Simulation summary

We ran MACE-MPA-0 (machine-learned potential) on NbCuAg (P6₃/mmc) and found that its volume of the unit cell is 93.78 Å³, its number of atoms in the cell is 6 and its volume per atom is 15.63 Å³.
We ran r2SCAN+D4 on HfTaSe₄ (P2/m) and found that its volume of the unit cell (6 atoms) is 143.4 Å³.
When In2AlNAs2 (Imm2) is calculated with PBEsol, the volume of the unit cell is 252.6 Å³ and the number of formula units Z is 2.
We ran PET-OMat-S (machine-learned potential) on Nb₂MoVO₈ (Cmm2) (remark: not the ground state; doubtful: it relaxed to a cell whose proportions differ from the given one's by over 8%) and found that its unit cell volume is 289.9 Å³, its number of atoms in the cell is 24 and its volume per atom is 12.08 Å³.
When Sc₃Zn₂Sn (P4/mmm) is calculated with r²SCAN, the unit-cell volume (Z = 1) is 118.7 Å³.
We ran r²SCAN on KCuZnS₂ (I-4m2) and found that its conventional cell volume (10 atoms) is 199.6 Å³.
When Li₆Mn₂GeF₁₈ (P321) is calculated with PBE+U, the unit cell volume is 295.4 Å³, the number of atoms in the cell is 27 and the volume per atom is 10.94 Å³.
We ran HSE06 on Ba₂GaTaO₆ (Fm-3m) and found that its volume of the unit cell is 522.1 Å³ and its number of atoms in the cell is 40.
When Ca₂Cd₂SbAsI₂ (Fmm2) is calculated with PBE, the cell volume (32 atoms) is 1352 Å³ and the volume per atom is 42.24 Å³.
We ran r²SCAN on Zr₅Al (Cm) and found that its unit-cell volume (12 atoms) is 265.7 Å³.
We ran PBE on rock salt TaC (Fm-3m) and found that its cell volume (8 atoms) is 89.67 Å³.
When Ba2AgPd3Zn4 (C222) is calculated with r²SCAN, the unit cell volume is 429.6 Å³, the number of formula units Z is 2 and the volume per atom is 21.48 Å³.
We ran r2SCAN+rVV10 on Sc2SbTe3 (P-3m1) and found that its unit-cell volume (Z = 2) is 364.9 Å³ and its volume per atom is 30.41 Å³.
We ran MACE-MPA-0 (machine-learned potential) on AgMgSbO₄ (I-4) and found that its volume of the unit cell is 250.5 Å³ and its number of formula units Z is 2.
We ran PBEsol on Sc3CuIn3Si2 (P-62m) and found that its conventional cell volume (9 atoms) is 168.2 Å³ and its volume per atom is 18.69 Å³.
When Ta3N4 (Amm2) is calculated with r²SCAN, the conventional cell volume (14 atoms) is 145.3 Å³ and the volume per atom is 10.38 Å³.